Computed values

Formula  Symmetry  Theory  Energy of formation [eV per atom]
Al5As4Sb  I-4m2  r2SCAN+D3(BJ)-ATM  -0.51